DFT-r2SCAN run on Cs3AuS (P6_3/mmc) finished: conventional cell volume (10 atoms) = 513.3 Å³
DFT-r2SCAN run on Ca2NdNbO6 (P2_1/c) finished: conventional cell volume = 273.8 Å³, number of atoms in the cell = 20